Computed values

Calculations on MgCd5ZnTe7 [R3m] with DFT-PBEsol yield a mh* (harmonic average over directions) of 0.195 m0, a Voigt–Reuss–Hill shear modulus of 14.46 GPa, a polycrystalline Young's modulus (Hill) of 38.84 GPa, a C11 of 63.87 GPa and a C12 of 31.21 GPa.